triclinic C4H6Cl10Ge4 in P-1 by r²SCAN+D3(BJ) -> formation energy -0.65 eV/atom
hexagonal palladium monotelluride (PdTe) in P63mc by WC (remark: doubtful: it includes the strain energy of another functional's geometry) -> relative energy vs. the P63/mmc polymorph 277.7 meV per atom